Compound; Symmetry; Functional; Result
Ca2RhAg3; R-3m; DFT-r2SCAN; "interband part of Im ε(ω) at a photon energy of 0.5 eV 43; interband part of Im ε(ω) at a photon energy of 0.75 eV 51; interband part of Im ε(ω) at a photon energy of 1 eV 30; interband part of Im ε(ω) at a photon energy of 1.25 eV 19; interband part of Im ε(ω) at a photon energy of 1.5 eV 25; interband part of Im ε(ω) at a photon energy of 2 eV 22"
RuCu2Al3; P4/mmm; DFT-r2SCAN; "interband part of Im ε(ω) at a photon energy of 3 eV 16; interband part of Im ε(ω) at a photon energy of 5 eV 9.8"
FeCo5Al4; P4/mmm; DFT-r2SCAN; "interband part of Im ε(ω) at a photon energy of 0.5 eV 49; interband part of Im ε(ω) at a photon energy of 0.75 eV 36; interband part of Im ε(ω) at a photon energy of 1 eV 25; interband part of Im ε(ω) at a photon energy of 1.25 eV 25; interband part of Im ε(ω) at a photon energy of 1.5 eV 21; interband part of Im ε(ω) at a photon energy of 2 eV 19"
Sc4InC2Bi; P-6m2; DFT-r2SCAN; "interband part of Im ε(ω) at a photon energy of 0.5 eV 21; interband part of Im ε(ω) at a photon energy of 0.75 eV 31; interband part of Im ε(ω) at a photon energy of 1 eV 36; interband part of Im ε(ω) at a photon energy of 1.25 eV 19; interband part of Im ε(ω) at a photon energy of 1.5 eV 13; interband part of Im ε(ω) at a photon energy of 2 eV 13"
Sr2AgGa7; P-4m2; DFT-r2SCAN; "interband part of Im ε(ω) at a photon energy of 0.5 eV 52; interband part of Im ε(ω) at a photon energy of 0.75 eV 37; interband part of Im ε(ω) at a photon energy of 1 eV 20; interband part of Im ε(ω) at a photon energy of 1.25 eV 21; interband part of Im ε(ω) at a photon energy of 1.5 eV 18; interband part of Im ε(ω) at a photon energy of 2 eV 25"
Ca2AgAl3; P6_3/mmc; DFT-r2SCAN; "interband part of Im ε(ω) at a photon energy of 0.5 eV 80; interband part of Im ε(ω) at a photon energy of 0.75 eV 63; interband part of Im ε(ω) at a photon energy of 1 eV 51; interband part of Im ε(ω) at a photon energy of 1.25 eV 36; interband part of Im ε(ω) at a photon energy of 1.5 eV 23; interband part of Im ε(ω) at a photon energy of 2 eV 17"
La3Mg7Pt4; C2/m; DFT-r2SCAN; "interband part of Im ε(ω) at a photon energy of 0.5 eV 84; interband part of Im ε(ω) at a photon energy of 0.75 eV 50; interband part of Im ε(ω) at a photon energy of 1 eV 38; interband part of Im ε(ω) at a photon energy of 1.25 eV 32; interband part of Im ε(ω) at a photon energy of 1.5 eV 23; interband part of Im ε(ω) at a photon energy of 2 eV 14"
ScPd7Sb2; I4/mmm; DFT-r2SCAN; "interband part of Im ε(ω) at a photon energy of 0.5 eV 40; interband part of Im ε(ω) at a photon energy of 0.75 eV 34; interband part of Im ε(ω) at a photon energy of 1 eV 33; interband part of Im ε(ω) at a photon energy of 1.25 eV 23; interband part of Im ε(ω) at a photon energy of 1.5 eV 28; interband part of Im ε(ω) at a photon energy of 2 eV 28"
ScAg3Zn4; P4/mmm; DFT-r2SCAN; "interband part of Im ε(ω) at a photon energy of 0.5 eV 52; interband part of Im ε(ω) at a photon energy of 0.75 eV 53; interband part of Im ε(ω) at a photon energy of 1 eV 46; interband part of Im ε(ω) at a photon energy of 1.25 eV 30; interband part of Im ε(ω) at a photon energy of 1.5 eV 20; interband part of Im ε(ω) at a photon energy of 2 eV 15"
CuIr5S8; F-43m; DFT-r2SCAN; "interband part of Im ε(ω) at a photon energy of 3 eV 15; interband part of Im ε(ω) at a photon energy of 5 eV 8.4"
Ca3MgPd4; P4/mmm; DFT-r2SCAN; "interband part of Im ε(ω) at a photon energy of 0.5 eV 44; interband part of Im ε(ω) at a photon energy of 0.75 eV 52; interband part of Im ε(ω) at a photon energy of 1 eV 39; interband part of Im ε(ω) at a photon energy of 1.25 eV 16; interband part of Im ε(ω) at a photon energy of 1.5 eV 9.6; interband part of Im ε(ω) at a photon energy of 2 eV 7.3"
LaNi3Rh2; Cmmm; DFT-r2SCAN; "interband part of Im ε(ω) at a photon energy of 3 eV 13; interband part of Im ε(ω) at a photon energy of 5 eV 6.5"